DFT results

Ta4FeZn (P4/mcc) by r²SCAN -> atomic volume 16.2 Å3/atom
Ta3MnFe8 (R3m) by r²SCAN -> formation energy -0.10 eV per atom
Sr6Se5S (C2/m) by r2SCAN+rVV10 -> mean vibrational wavenumber of the Sr sublattice 118 cm⁻¹, mean vibrational wavenumber of the Se sublattice 125 cm⁻¹, mean vibrational wavenumber of the S sublattice 189 cm⁻¹
Cs8Pt (I4/m), (310) surface plane by r²SCAN -> work function Φ 2.00 eV
Ca3CuAu (C2/m) by r²SCAN -> electric field gradient Vzz at Cu 3.86 ×10²¹ V/m², Cu quadrupolar asymmetry parameter ηQ 0.45, size of the Cu NMR quadrupolar coupling CQ 20.5 MHz, highest nuclear quadrupole resonance frequency of copper 10.6 MHz
Ca2Ni3Ga (R-3m) by BEEF-vdW -> density of electronic states g(E) within roughly 0.2 eV on either side of the Fermi level 0.541 states/eV per atom
WCuRu3 (Cm) by r²SCAN -> density of electronic states g(E) within roughly 0.2 eV on either side of the Fermi level 0.753 states/eV per atom
Li5AmO6 (C2/m) by r²SCAN -> Am-site μ_spin magnitude (incl. SOC) 0.21 Bohr magnetons, O-site μ_spin magnitude (incl. SOC) 0.01 Bohr magnetons, net spin magnetic moment including spin–orbit interaction 0.35 μB per formula unit
EuPdAl4Si2 (P4/mmm) by r²SCAN -> net magnetic moment μ 0.87 μ_B/atom
MnGeF4 (Pmn21) by r2SCAN+U -> mean Bader charge on manganese atoms 1.66 e, mean Bader charge on germanium atoms 1.53 e, mean Bader charge on fluorine atoms -0.80 e
Zr2OsSi2 (P4/mbm) by r²SCAN -> plasma energy ħω_p 1.94 eV, root-mean-square Fermi velocity 2.69 ×10⁵ m/s, ρλ 42.1 ×10⁻¹⁶ Ω m², lowest plasma frequency ωp 1.80 eV, maximum plasma energy ħω_p 2.18 eV, resistivity–mean free path product along the best axis 32.0 ×10⁻¹⁶ Ω m²
TmCo5P3 (Pnma) by r²SCAN -> mean Bader charge on thulium atoms 1.67 e, mean Bader charge on cobalt atoms 0.09 e, mean Bader charge on phosphorus atoms -0.71 e
ZrAgGa2 (P4/mmm), at 6 gigapascals by r2SCAN+SOC -> atomic volume 16.7 Å3/atom
Dy2CdGe2 (P4/mbm) by r2SCAN + spin-orbit coupling (remark: The undoped crystal's own electrons and holes change the coefficient by 10 μV/K or more up to 10²¹ per cm³ at 300 K, up to 10²¹ at 600 K and up to 10²¹ at 900 K, and the second set's often at heavier doping and lower temperature too. Those values hang on the overlap, and on giving electrons and holes the same relaxation time. r2SCAN can close a real gap. In the DFT code and without spin-orbit coupling, HSE06 gives these bands no gap) -> intrinsic S at T = 300 K (DOS scattering model) 0 uV/K, intrinsic S at T = 600 K (DOS scattering model) 0 uV/K, intrinsic S at T = 900 K (DOS scattering model) 2 uV/K
KAlH2 (Cmcm) by r2SCAN shifted to the HSE06 gap -> calculated optical absorption onset relative to Eg 0.00 eV, direct-transition absorption onset at α = 10 × 10⁴ cm⁻¹ 1.89 eV, ideal solar cell efficiency for a 0.5 μm thick absorber with direct absorption only 27.6 %
LiGeTe2 (P-1) by r2SCAN+rVV10 -> distance to the convex hull 0.0 meV per atom, cohesive energy (E_coh) 3.16 eV per atom, density 4.91 g/cm3, heat of formation with spin-orbit effects included -0.479 eV per atom [lab value: LiGeTe2 (triclinic): density 4.9 g/cm³ (X-ray density)]
BaGd2NiO5 (Immm) by r2SCAN+U -> modulus of rigidity (G) 70 GPa, E 181 GPa
Mg2AsN3 (Cmc21) by r²SCAN -> mean vibrational wavenumber of the Mg sublattice 328 cm⁻¹, mean vibrational wavenumber of the As sublattice 304 cm⁻¹, mean vibrational wavenumber of the N sublattice 562 cm⁻¹
crystalline Mo3YN4 on top of amorphous hafnium oxide, with 7 interfacial O atoms per nm² by r²SCAN (remark: a learned potential made the glass) -> metal work function after separation from the dielectric 3.718 eV
thorium tritelluride (P21/m), p-type transport by r2SCAN + spin-orbit coupling (remark: The undoped crystal's own electrons and holes change the coefficient by 10 μV/K or more up to 10¹⁹ per cm³ at 600 K and up to 10²⁰ at 900 K, and the second set's often at heavier doping and lower temperature too. Those values, of which some even have their sign reversed, hang on the gap, and on giving electrons and holes the same relaxation time. r2SCAN usually makes a gap too narrow) -> absolute Seebeck coefficient S(T = 600 K) at doping level N = 1e+18 cm⁻³ -162 uV/K, absolute Seebeck coefficient S(T = 600 K) at doping level N = 1e+19 cm⁻³ 395 uV/K, absolute Seebeck coefficient S(T = 600 K) at doping level N = 1e+20 cm⁻³ 253 uV/K, absolute Seebeck coefficient S(T = 600 K) at doping level N = 1e+21 cm⁻³ 113 uV/K
LiPaNpO6 (P-31c) by HSE -> calculated minimum direct band gap 3.61 eV
TiPt4Zn2Ga (P4/mmm) by r²SCAN -> electron occupation of the 3d subshell per titanium atom 2.8, occupied Ti 3d band center relative to the Fermi level -2.95 eV, electron occupation of the 5d subshell per platinum atom 9.1, occupied Pt 5d band center relative to the Fermi level -3.92 eV, electron occupation of the 3d subshell per zinc atom 10, occupied Zn 3d band center relative to the Fermi level -7.74 eV
RhCuZn6 (Pmm2) by r²SCAN -> ρ × λ (worst axis) 18.4 ×10⁻¹⁶ Ω m²
KAg(SO4)2 (P-1) by r²SCAN -> calculated minimum direct band gap 1.31 eV
TiNbPt2 (P4/mmm) by r²SCAN -> modulus of rigidity (G) 107 GPa, E 278 GPa, negative ratio of transverse to axial strain 0.30, density 14 g/cm3, bulk modulus −V(∂P/∂V) 228 GPa, universal anisotropy index A^U 1.0
Tl3NbSe4 (I-43m), (110) surface by r2SCAN+rVV10 -> VBM depth below vacuum 5.34 eV
ZnRuGa (Pmmm) by r²SCAN -> formation energy -0.22 eV per atom
Al6C3N2 (R-3m) by r²SCAN -> modulus of rigidity (G) 119 GPa, E 292 GPa
SrCa7Mn7TiO21 (P1) by HSE -> maximum absolute local magnetic moment on Mn (atomic-sphere integration) 3.38 Bohr magnetons
AlxGa1−xAs (x = 0.9375)–In0.3125Al0.5625Ga0.125P heterointerface, coherently strained to (110)-oriented GaAs by HSE06 + spin-orbit coupling -> barrier height for electrons going from the first layer to the second layer -0.0320 eV, barrier height for holes going from the first layer to the second layer 0.237 eV, calculated bandgap of the first layer 1.96 eV, calculated bandgap of the second layer 2.17 eV
CaRuIn4 (Pmma) by r²SCAN -> formation energy -0.34 eV per atom
KO (P42/mnm) by r²SCAN (remark: doubtful: it relaxed to a cell whose proportions differ from the given one's by over 8%) -> median ħω of optical transitions 10.07 eV